bismuth(III) arsenate [I41/a]; PBE0; total magnetic moment 0.00 μB/formula unit
SrHgO2 [R-3m]; r2SCAN+rVV10; magnetic moment 0.00 μB/formula unit
ZrCuSiAs-type LaZnAsO; HSE; M_tot 0.00 μB per formula unit
Sr8HgSn7O24 [P-1]; r2SCANh; total spin moment 0.00 μB/formula unit
FeN [I4/mmm]; SCAN+rVV10; M_tot per f.u. 0.00 Bohr magnetons
CaSn4Te5 [I4/mmm]; rev-vdW-DF2; M_tot per f.u. 0.00 Bohr magnetons
Li3Mn2Zn3 [P4mm]; GGA-PBE (remark: another spin order may be lower); total magnetic moment 7.25 μB per formula unit
Ca2Co3Ag [R-3m]; r2SCAN+rVV10 (remark: another spin order may be lower); magnetic moment 3.84 μB per formula unit
NaC6 [P6/mmm]; r2SCAN+rVV10; magnetic moment per formula unit 0.00 μB
CrPt2 [I4/mmm]; r²SCAN; M_tot 0.00 μB per formula unit
BaZn(CO3)2 [P212121]; r2SCANh; M_tot per f.u. 0.00 Bohr magnetons
K12Ga5Ge7H41 [Pm]; r²SCAN; total magnetic moment 0.00 μB/formula unit